Simulation summary

orthorhombic GeS was studied in HSE06, where its volume of the conventional unit cell equals 175.0 Å³, its number of formula units Z equals 4 and its volume per atom equals 21.88 Å³.

cubic ScAuSi (space group F-43m) was studied in MS2, where its volume of the conventional unit cell (12 atoms) equals 232.9 Å³ and its volume per atom equals 19.40 Å³.

Within PBEsol, Ca2CrP3 (space group P-1) is found to have a volume of the conventional unit cell of 229.9 Å³, a number of formula units Z of 2 and a volume per atom of 19.15 Å³.

Within r²SCAN, trigonal K3TlBe2F8 (space group P-3m1) is found to have a volume of the conventional unit cell (14 atoms) of 232.1 Å³.

Al3InAs4 (space group P-43m) was studied in PBE, where its volume of the conventional unit cell (8 atoms) equals 198.7 Å³.

Within r²SCAN, tetragonal PbBiInTe4 (space group I-4m2) is found to have a volume of the conventional unit cell of 497.5 Å³ and a number of formula units Z of 2.

monoclinic K2LiAgThO4 (space group Cm) was studied in MACE-MPA-0 (machine-learned potential), where its volume of the conventional unit cell equals 315.6 Å³ and its number of formula units Z equals 2.

Within r2SCAN+rVV10, C22H32N4O4 (space group P-1) is found to have a volume of the conventional unit cell (62 atoms) of 518.3 Å³.

Within r2SCAN+rVV10, ThAlSiN (space group P4/nmm) is found to have a volume of the conventional unit cell (8 atoms) of 150.3 Å³.

Within PBEsol, rhombohedral Li2TaOsO6 (space group R3) is found to have a volume of the conventional unit cell (hexagonal axes) of 309.7 Å³ and a number of formula units Z of 3.

hexagonal Ti4GaC2S (space group P-6m2) was studied in PET-OMAD-S (machine-learned potential), where its volume of the conventional unit cell (Z = 1) equals 101.8 Å³.

InGaSbAs (space group Cc) was studied in BEEF-vdW, where its volume of the conventional unit cell equals 484.4 Å³ and its number of atoms in the cell equals 16.

Within HSE06, hexagonal CoPtCu6 (space group P-6m2) is found to have a volume of the conventional unit cell (8 atoms) of 100.6 Å³.

BaFCl (space group P4/nmm) was studied in PBEsol, where its volume of the conventional unit cell equals 134.9 Å³ and its number of atoms in the cell equals 6.

Within PET-OMat-S (machine-learned potential), CsHgSbSe2S (space group Cmc21) is found to have a volume of the conventional unit cell (Z = 4) of 797.3 Å³.

Within PET-MAD-S 1.6 (machine-learned potential), rhombohedral InAlSb2 (space group R3m) is found to have a volume of the conventional unit cell (hexagonal axes, 12 atoms) of 385.6 Å³ and a volume per atom of 32.14 Å³.